At the r2SCAN+rVV10 level, HfSeS in #11 shows a root mean square displacement (RMSD) of S along the crystallographic a axis at 298 K of 0.087 Å, an rms displacement of S along the b axis at 298 K of 0.081 Å and an rms thermal displacement of S atoms parallel to c at 298 K of 0.095 Å.

At the r2SCAN level, Mg3PtO8B2 in #12 shows a root mean square displacement (RMSD) of B along the crystallographic a axis at 298 K of 0.065 Å, an rms displacement of B along the b axis at 298 K of 0.071 Å, an rms thermal displacement of B atoms parallel to c at 298 K of 0.061 Å, a root mean square displacement (RMSD) of O along the crystallographic a axis at 298 K of 0.069 Å, an rms displacement of O along the b axis at 298 K of 0.079 Å and an rms thermal displacement of O atoms parallel to c at 298 K of 0.065 Å.

At the r2SCAN level, La2BiCuS5 in Pnma shows a root mean square displacement (RMSD) of Cu along the crystallographic a axis at 298 K of 0.167 Å, an rms displacement of Cu along the b axis at 298 K of 0.145 Å, an rms thermal displacement of Cu atoms parallel to c at 298 K of 0.116 Å, a root mean square displacement (RMSD) of S along the crystallographic a axis at 298 K of 0.104 Å, an rms displacement of S along the b axis at 298 K of 0.090 Å and an rms thermal displacement of S atoms parallel to c at 298 K of 0.097 Å.

According to r2SCAN, Ba3Sr4O7 in Immm has a root mean square displacement (RMSD) of Ba along the crystallographic a axis at 298 K of 0.088 Å, an rms displacement of Ba along the b axis at 298 K of 0.084 Å, an rms thermal displacement of Ba atoms parallel to c at 298 K of 0.088 Å, a root mean square displacement (RMSD) of Sr along the crystallographic a axis at 298 K of 0.087 Å, an rms displacement of Sr along the b axis at 298 K of 0.092 Å and an rms thermal displacement of Sr atoms parallel to c at 298 K of 0.086 Å.